Simulation summary

- BaIn2O4 in P21/m, N(O), Wyckoff position 2e at (0.15, 0.25, 0.07): r2SCAN with HSE06 band edges (remark: further charges may be stable) (+3/0) transition level above the valence band 1.18 eV, (+3/0) transition level below the conduction band 2.52 eV, (0/−1) acceptor level above the valence band 1.81 eV, (0/−1) acceptor level below the conduction band 1.90 eV
- alpha-quartz silica, (B(Si)–Ga(Si)) defect complex: HSE (remark: the host may rearrange around B_Si–Ga_Si(0)) (0/−1) acceptor level above the valence band 1.97 eV, (0/−1) acceptor level below the conduction band 5.82 eV
- BaZr4(PO4)6 in R-3, Ba on Zr's site, site 6c at 0 0 0.15: HSE (remark: further charges may be stable) (−1/−2) double acceptor level above the valence band 1.41 eV, (−1/−2) double acceptor level below the conduction band 5.02 eV
- La3CuO2S3 in Pnma, Zr(La), 4c lattice site at (0.29, 0.25, 0.39) in reduced coordinates: HSE (remark: further charges may be stable) (+1/0) donor level above the valence band 1.80 eV, (+1/0) donor level below the conduction band 0.03 eV
- α-GeTe in R3m, Y on Ge's site: HSE (remark: further charges may be stable) (+1/0) donor level above the valence band 0.73 eV, (+1/0) donor level below the conduction band 0.00 eV
- Cu2CdGeTeS3 in Cm, Sb on Ge's site: HSE (+1/0) donor level above the valence band 0.73 eV, (+1/0) donor level below the conduction band 0.47 eV, (0/−1) acceptor level above the valence band 0.97 eV, (0/−1) acceptor level below the conduction band 0.23 eV
- SrZr(PO4)2 in P-1, V(O), site multiplicity 2, Wyckoff letter i, coordinates 0.31, 0.9, 0.58: r2SCAN with HSE06 band edges (remark: further charges may be stable) (+2/0) transition level above the valence band 3.07 eV, (+2/0) transition level below the conduction band 3.03 eV
- Sr3MgPtO6 in R-3c, V(O): HSE (remark: further charges may be stable) (+2/+1) double donor level above the valence band 0.35 eV, (+2/+1) double donor level below the conduction band 4.14 eV, (+1/0) donor level above the valence band 1.37 eV, (+1/0) donor level below the conduction band 3.12 eV
- Ba2SiSe4 in P21/m, Se(Si): r2SCAN+rVV10 with HSE06 band edges (remark: further charges may be stable) (+2/+1) double donor level above the valence band 0.42 eV, (+2/+1) double donor level below the conduction band 2.83 eV, (+1/0) donor level above the valence band 0.44 eV, (+1/0) donor level below the conduction band 2.81 eV, (0/−2) transition level above the valence band 1.68 eV, (0/−2) transition level below the conduction band 1.57 eV
- sphalerite (zinc sulfide), (Cl(S)–V(S)) defect complex: r²SCAN (remark: the host may rearrange around Cl_S–v_S(0); the host may rearrange around Cl_S–v_S(-1)) (0/−1) acceptor level above the valence band 2.15 eV
- Ba2CaC6O6N6 in R-3, O(N): HSE (+1/−1) transition level above the valence band 4.45 eV, (+1/−1) transition level below the conduction band 1.58 eV
- AgGaTeS in I212121, V(Te): HSE (remark: further charges may be stable) (+2/0) transition level above the valence band 0.46 eV, (+2/0) transition level below the conduction band 1.12 eV, (0/−2) transition level above the valence band 1.11 eV, (0/−2) transition level below the conduction band 0.48 eV
- Ti3GeO8 in C222, V(O), 4h position, fractional coordinates 0, 0.3, 0.5: DD-RSH-CAM (remark: further charges may be stable) (+2/+1) double donor level above the valence band 4.26 eV
- ordered Mg0.5Zn0.5Se0.5S0.5 in P3m1, Al(Mg): r2SCAN with HSE06 band edges (+1/0) donor level above the valence band 2.81 eV, (+1/0) donor level below the conduction band 0.04 eV
- ordered ZnTe0.75Se0.25 in P-43m, Al(Zn): r2SCAN+rVV10 with HSE06 band edges (remark: further charges may be stable) (+1/0) donor level above the valence band 2.07 eV, (+1/0) donor level below the conduction band 0.02 eV
- amorphous SrTiO3, Si on Ti's site, mean over sites: HSE (remark: this method failed its lab check; a learned potential made the glass) (+1/0) donor level above the valence band 0.92 eV, (+1/0) donor level below the conduction band 3.89 eV
- cubic Y2O3 in Ia-3, Ca on Y's site next to a vacancy of O: PBE0 (remark: at or just beyond a band edge in HSE06) (−1/−2) double acceptor level above the valence band 6.10 eV, (−1/−2) double acceptor level below the conduction band 0.28 eV
- bixbyite indium oxide in Ia-3, W(In), Wyckoff position 24d at (0.28, 0, 0.25): DD-RSH-CAM (+3/+2) triple donor level above the valence band 2.85 eV, (+3/+2) triple donor level below the conduction band 0.85 eV
- wurtzite-derived Zn3WN4, W(i): HSE (+6/+5) transition level above the valence band 0.15 eV, (+6/+5) transition level below the conduction band 3.69 eV, (+4/+3) transition level above the valence band 1.53 eV, (+4/+3) transition level below the conduction band 2.32 eV
- C6H4Ag2N2O5 in P21/c, V(N), Wyckoff position 4e at (0.26, 0.2, 0.68): HSE (0/−1) acceptor level above the valence band 0.66 eV, (0/−1) acceptor level below the conduction band 2.24 eV
- Si0.4N0.4O0.2 glass, Cl(N), average over sites: HSE (remark: this method failed its lab check in oxides; a learned potential made the glass; the carrier often lies away from the defect) (+2/+1) double donor level above the valence band 2.12 eV, (+2/+1) double donor level below the conduction band 2.56 eV, (+1/0) donor level above the valence band 1.77 eV, (+1/0) donor level below the conduction band 2.91 eV
- delafossite copper gallium oxide, Ni(Cu): r2SCAN with HSE06 band edges (+1/0) donor level above the valence band 0.98 eV, (+1/0) donor level below the conduction band 1.47 eV, (0/−1) acceptor level above the valence band 2.14 eV, (0/−1) acceptor level below the conduction band 0.31 eV
- RbPt2S3 in R-3m, Br(S): r2SCAN with HSE06 band edges (+1/0) donor level above the valence band 1.23 eV, (+1/0) donor level below the conduction band 0.94 eV, (0/−1) acceptor level above the valence band 1.86 eV, (0/−1) acceptor level below the conduction band 0.31 eV
- In2Ti2O7 in C2/m, In vacancy: r2SCAN with HSE06 band edges (+3/+2) triple donor level above the valence band 0.09 eV, (+3/+2) triple donor level below the conduction band 4.77 eV, (+2/+1) double donor level above the valence band 1.20 eV, (+2/+1) double donor level below the conduction band 3.66 eV, (+1/0) donor level above the valence band 1.66 eV, (+1/0) donor level below the conduction band 3.20 eV